Calculated properties

Task: estimate the r²SCAN result for orthorhombic Ag2BaS4Si (I222).
Answer: mass per unit volume 4.56 g/cm³, ΔE vs. competing phases -26 meV atom⁻¹ and atomization energy per atom 4.10 eV atom⁻¹

Q: What does r2SCAN+U give for orthorhombic Bi2MnO8Te (Cmmm)?
A: The mass per unit volume is 7.45 g/cm³.

Task: estimate the r²SCAN result for tetragonal lithium orthoniobate (I4/mmm) (4.5 GPa).
Answer: ΔV/V -3.786 %

Task: estimate the r2SCAN with HSE06 band edges result for the point defect Ba_i in benitoite-type BaO9Si4 (remark: further charges may be stable).
Answer: number of unpaired electrons (q = +2) 0.00 and number of unpaired electrons (q = +1) 1